First-principles data

ordered NbS₁.₅Te₀.₅ (space group P3m1) was studied in rev-vdW-DF2, where its cell volume V (6 atoms) equals 125.8 Å³. Ba2SrAs2 (space group P-3m1) was studied in DFT-PBEsol, where its cell volume V (5 atoms) equals 175.6 Å³ and its volume per atom equals 35.12 Å³. Pb₄HgS₅ (space group I4) was studied in LAK, where its cell volume V equals 551.2 Å³ and its number of atoms in the cell equals 20. Within DFT-r2SCAN, SrInO₂(NO₂) (space group P2₁/c) is found to have a cell volume V of 776.2 Å³ and a number of atoms in the cell of 56. Within DFT-PBEsol, rhombohedral double perovskite Ba₂BiTaO₆ is found to have a cell volume V (hexagonal axes) of 466.7 Å³, a number of atoms in the cell of 30 and a volume per atom of 15.56 Å³. NaOsO₃ (space group R3̄) was studied in r2SCAN+rVV10, where its cell volume V (hexagonal axes, 30 atoms) equals 369.3 Å³. Pb₅S₃Se₂ (space group R3̄m) was studied in PET-OMat-S (machine-learned potential), where its cell volume V (hexagonal axes) equals 846.5 Å³ and its number of formula units Z equals 3. Lu₂O₃ (space group R3̄) was studied in r2SCAN+D3(BJ), where its cell volume V (hexagonal axes, Z = 6) equals 428.1 Å³ and its volume per atom equals 14.27 Å³. In2AlSb3 (space group P3m1) was studied in r2SCAN+D3(BJ), where its cell volume V equals 194.7 Å³, its number of atoms in the cell equals 6 and its volume per atom equals 32.45 Å³. Within DFT-r2SCAN, Ta₁₀Ir₂Ga₃ (space group Pnnm) is found to have a cell volume V of 498.9 Å³ and a number of atoms in the cell of 30. SbFeSe3 (space group R3) was studied in SevenNet-0 (machine-learned potential), where its cell volume V (hexagonal axes, 30 atoms) equals 638.0 Å³. Within DFT-r2SCAN, UTaN₂ (space group Pnma) is found to have a cell volume V (16 atoms) of 202.7 Å³. La₂NiC₄ (space group Ibam) was studied in DFT-r2SCAN, where its cell volume V equals 427.3 Å³ and its number of formula units Z equals 4. Sr₁₁In₃Ga₄ (space group Fm3̄m) was studied in DFT-r2SCAN, where its cell volume V (Z = 8) equals 5239 Å³. antifluorite Mg₂Sn was studied in r2SCAN+D3, where its cell volume V (Z = 4) equals 302.9 Å³. Zr3Mo2N5 (space group R-3m) was studied in DFT-PBEsol, where its cell volume V (hexagonal axes, Z = 3) equals 329.1 Å³. Within DFT-HSE06, VPtAl₂ (space group P4/mmm) is found to have a cell volume V (4 atoms) of 56.30 Å³. Within CHGNet 0.3.0 (machine-learned potential), TiIrO4 (space group Cmmm) is found to have a cell volume V of 131.9 Å³ and a number of formula units Z of 2. LuPt₅As (space group P4/mmm) was studied in PET-MAD-S 1.6 (machine-learned potential), where its cell volume V equals 117.5 Å³ and its number of formula units Z equals 1. Within DFT-r2SCAN, Ir₂Si₃ (space group Pnma) is found to have a cell volume V (Z = 4) of 289.4 Å³ and a volume per atom of 14.47 Å³. Within DFT-PBEsol, ordered SrRu₂Si₁.₅Ge₀.₅ (space group Amm2) is found to have a cell volume V (20 atoms) of 359.6 Å³. Ta₄AuAlC₂ (space group P6̄m2) was studied in DFT-r2SCAN, where its cell volume V (Z = 1) equals 116.4 Å³ and its volume per atom equals 14.55 Å³. CoAgSn₆ (space group R3̄) was studied in AM05, where its cell volume V (hexagonal axes) equals 563.8 Å³ and its number of formula units Z equals 3. BaCaMn₂O₆ (space group P4/mmm) was studied in DFT-r2SCAN (remark: not the ground state), where its cell volume V equals 111.7 Å³ and its number of formula units Z equals 1.